Computed values

With HSE06 with r2SCAN's spin-orbit shift, we obtain for monolayer PtSeTe stacked on monolayer WS$_2$ a calculated lower sheet's gap of 2.04 eV and a calculated upper sheet's gap of 1.13 eV.

Calculations on monolayer MoSSe stacked on monolayer WSi$_2$N$_4$ with HSE06 with r2SCAN's spin-orbit shift yield a calculated lower sheet's gap of 2.730 eV and a calculated upper sheet's gap of 1.938 eV.

With HSE06 with r2SCAN's spin-orbit shift, we obtain for monolayer CdI$_2$ stacked on monolayer HfS$_2$ a calculated lower sheet's gap of 2.01 eV and a calculated upper sheet's gap of 3.12 eV.

With HSE06 with r2SCAN's spin-orbit shift, we obtain for monolayer GeH stacked on monolayer antimonene a calculated lower sheet's gap of 1.47 eV and a calculated upper sheet's gap of 1.95 eV.

With HSE06 with r2SCAN's spin-orbit shift, we obtain for ZrS2 on MoS2 a calculated lower sheet's gap of 2.07 eV and a calculated upper sheet's gap of 1.98 eV.

Calculations on monolayer MoSeS stacked on monolayer HfSeS with HSE06 with r2SCAN's spin-orbit shift yield a calculated lower sheet's gap of 1.41 eV and a calculated upper sheet's gap of 1.94 eV.

Calculations on monolayer ZrSeS stacked on monolayer PdSe$_2$ with HSE06 with r2SCAN's spin-orbit shift yield a calculated lower sheet's gap of 2.25 eV and a calculated upper sheet's gap of 1.38 eV.

Calculations on WSi2N4 on PbFI with HSE06 with r2SCAN's spin-orbit shift yield a calculated lower sheet's gap of 2.77 eV and a calculated upper sheet's gap of 2.73 eV.

Calculations on monolayer MgI$_2$ stacked on monolayer In2Se3-oct with HSE06 with r2SCAN's spin-orbit shift yield a calculated lower sheet's gap of 1.50 eV and a calculated upper sheet's gap of 4.25 eV.

With HSE06 with r2SCAN's spin-orbit shift, we obtain for monolayer MoSTe stacked on monolayer GaSe a calculated lower sheet's gap of 2.983 eV and a calculated upper sheet's gap of 1.490 eV.

Calculations on MgCl2 on MgPSe3 with HSE06 with r2SCAN's spin-orbit shift yield a calculated lower sheet's gap of 3.04 eV and a calculated upper sheet's gap of 7.44 eV.

With HSE06 with r2SCAN's spin-orbit shift, we obtain for monolayer MoSeTe stacked on monolayer PtTeS (remark: unreliable, as it has next to no gap) a calculated lower sheet's gap of 1.23 eV and a calculated upper sheet's gap of 1.59 eV.

With HSE06 with r2SCAN's spin-orbit shift, we obtain for monolayer PtS$_2$ stacked on monolayer PtSeTe a calculated lower sheet's gap of 1.131 eV and a calculated upper sheet's gap of 2.621 eV.

With HSE06 with r2SCAN's spin-orbit shift, we obtain for AlOCl on Mo0.75W0.25Se2 a calculated lower sheet's gap of 1.78 eV and a calculated upper sheet's gap of 7.51 eV.

Calculations on monolayer MoTe$_2$ stacked on monolayer HfS$_2$ with HSE06 with r2SCAN's spin-orbit shift yield a calculated lower sheet's gap of 2.01 eV and a calculated upper sheet's gap of 1.37 eV.

Calculations on monolayer MoSTe stacked on monolayer Bi$_2$Se$_3$ with HSE06 with r2SCAN's spin-orbit shift (remark: unreliable, as it has next to no gap) yield a calculated lower sheet's gap of 0.915 eV and a calculated upper sheet's gap of 1.49 eV.